Simulation summary

HSE06 predicts that a zinc–gallium defect pair (Zn_Ga–Ga_i) in wurtzite GaN (P63mc) (remark: Zn_Ga–Ga_i(0) has rearranged away from the named sites) has a binding energy E_b (positive means attraction) for (Zn_Ga-Ga_i)⁰ formed from Zn_Ga⁻ + Ga_i⁺ of 1.17 eV.

r2SCAN gives a silicon–hydrogen defect pair (Si_Zr–H_i) in monoclinic ZrO2 (remark: a level of Si_Zr–H_i may be missing) a binding energy E_b (positive means attraction) for (Si_Zr-H_i)⁺ formed from Si_Zr⁰ + H_i⁺ of 0.66 eV and a binding energy E_b (positive means attraction) for (Si_Zr-H_i)⁻ formed from Si_Zr⁰ + H_i⁻ of 1.65 eV.

r2SCAN gives a beryllium–zinc defect pair (BeGa–ZnGa) in monoclinic Ga2O3 a binding energy E_b (positive means attraction) for (Be_Ga-Zn_Ga)⁰ formed from Be_Ga⁰ + Zn_Ga⁰ of 0.28 eV, a binding energy E_b (positive means attraction) for (Be_Ga-Zn_Ga)⁻ formed from Be_Ga⁰ + Zn_Ga⁻ of 0.28 eV and a binding energy E_b (positive means attraction) for (Be_Ga-Zn_Ga)²⁻ formed from Be_Ga⁻ + Zn_Ga⁻ of -0.33 eV.

HSE06 predicts that a silicon–titanium defect pair (SiN–TiSi) in beta-Si3N4 (remark: some electrons of Si_N–Ti_Si(-4) may be the host's own; Si_N–Ti_Si(-4) may not be converged) has a binding energy E_b (positive means attraction) for (Si_N-Ti_Si)⁴⁻ formed from Si_N⁻ + Ti_Si²⁻ + e⁻ of -0.08 eV.

r2SCAN predicts that a sulfur–yttrium defect pair (SO–YHf) in monoclinic HfO2 (P21/c) (remark: the host may rearrange around S_O–Y_Hf(+5); S_O–Y_Hf(+5) may not be converged; the host may rearrange around S_O(+6); S_O(+6) may not be converged; a level of S_O–Y_Hf may be missing) has a binding energy E_b (positive means attraction) for (S_O-Y_Hf)⁵⁺ formed from S_O⁶⁺ + Y_Hf⁻ of 1.70 eV.

PBE0 predicts that a silicon–silicon defect pair (SiY–SiY) in cubic Y2O3 (remark: the host may rearrange around Si_Y–Si_Y(+4)) has a binding energy E_b (positive means attraction) for (Si_Y-Si_Y)⁴⁺ formed from Si_Y²⁺ + Si_Y²⁺ of 0.24 eV.

PBE0 gives Ga on In's site next to interstitial F in bixbyite In2O3 (Ia-3) (remark: Ga_In–F_i(+1) can rearrange into a lower defect; Ga_In–F_i(+1) is lower with its parts further apart; Ga_In–F_i can rearrange into a lower defect; F_i(+1) can rearrange into a lower defect; F_i can rearrange into a lower defect) a binding energy E_b (positive means attraction) for (Ga_In-F_i)⁺ formed from Ga_In⁰ + F_i⁺ of 0.39 eV.

HSE06 gives a vacancy of Hf next to a vacancy of O in HfZrO4 (Pc) (an ordered alloy) (remark: v_Hf–v_O(-6) may not be converged; v_Hf can rearrange into a lower defect) a binding energy E_b (positive means attraction) for (V_Hf-V_O)⁶⁻ formed from V_Hf⁴⁻ + V_O²⁻ of -0.42 eV.

PBE0 gives Hf on La's site next to Si on La's site in hexagonal La2O3 (P-3m1) a binding energy E_b (positive means attraction) for (Hf_La-Si_La)²⁺ formed from Hf_La⁺ + Si_La⁺ of 0.35 eV.

HSE06 gives a lithium–fluorine defect pair (Li_Zn–F_i) in monoclinic Ga1 In1 O4 Zn1 (P2/m) (an ordered alloy) (remark: Li_Zn–F_i can rearrange into a lower defect; F_i(+1) can rearrange into a lower defect; F_i can rearrange into a lower defect) a binding energy E_b (positive means attraction) for (Li_Zn-F_i)⁺ formed from Li_Zn⁰ + F_i⁺ of 0.47 eV.

HSE06 gives a beryllium–fluorine defect pair (Be_Si–F_i) in 4H-SiC (P63mc) (remark: Be_Si–F_i can rearrange into a lower defect) a binding energy E_b (positive means attraction) for (Be_Si-F_i)⁰ formed from Be_Si⁻ + F_i⁺ of 2.73 eV, a binding energy E_b (positive means attraction) for (Be_Si-F_i)⁻ formed from Be_Si²⁻ + F_i⁺ of 2.86 eV and a binding energy E_b (positive means attraction) for (Be_Si-F_i)³⁻ formed from Be_Si²⁻ + F_i⁻ of -0.90 eV.

HSE06 predicts that a vacancy–vacancy defect pair (VBe–VBe) in bromellite (BeO) (remark: v_Be–v_Be can rearrange into a lower defect) has a binding energy E_b (positive means attraction) for neutral pair from neutral constituents of 0.77 eV.

HSE06 predicts that a magnesium–nitrogen defect pair (MgAl–NO) in alpha-Al2O3 (R-3c) has a binding energy E_b (positive means attraction) for (Mg_Al-N_O)³⁺ formed from Mg_Al⁰ + N_O³⁺ of 2.05 eV, a binding energy E_b (positive means attraction) for (Mg_Al-N_O)²⁺ formed from Mg_Al⁻ + N_O³⁺ of 1.73 eV, a binding energy E_b (positive means attraction) for (Mg_Al-N_O)⁺ formed from Mg_Al⁻ + N_O²⁺ of 1.18 eV, a binding energy E_b (positive means attraction) for (Mg_Al-N_O)⁰ formed from Mg_Al⁻ + N_O⁺ of 0.68 eV and a binding energy E_b (positive means attraction) for (Mg_Al-N_O)⁻ formed from Mg_Al⁻ + N_O⁰ of 0.02 eV.

r2SCAN gives a hafnium–fluorine defect pair (Hf_Si–F_i) in low quartz (SiO2) (remark: Hf_Si–F_i(+1) can rearrange into a lower defect; Hf_Si–F_i can rearrange into a lower defect; the host may rearrange around Hf_Si–F_i(+1); F_i(+1) can rearrange into a lower defect; F_i can rearrange into a lower defect) a binding energy E_b (positive means attraction) for (Hf_Si-F_i)⁺ formed from Hf_Si⁰ + F_i⁺ of 0.67 eV.

HSE06 predicts that Bi on Si's site next to interstitial H in diamond cubic Si (Fd-3m) has a binding energy E_b (positive means attraction) for E_F at the VBM of -0.31 eV, a binding energy E_b (positive means attraction) for E_F at midgap of 0.83 eV, a binding energy E_b (positive means attraction) for E_F at the CBM of 1.24 eV and a binding energy E_b (positive means attraction) for neutral pair from neutral constituents of 1.74 eV.

PBE0 predicts that an aluminum–nitrogen defect pair (AlB–NB) in hexagonal BN (remark: N_B(+2) may not be converged) has a binding energy E_b (positive means attraction) for (Al_B-N_B)²⁺ formed from Al_B⁰ + N_B²⁺ of 0.95 eV.

HSE06 predicts that a sodium–yttrium defect pair (NaCa–YCa) in fluorite CaF2 (remark: the host may rearrange around Na_Ca–Y_Ca(-2); the host may rearrange around Y_Ca(-1)) has a binding energy E_b (positive means attraction) for E_F at the CBM of -0.30 eV.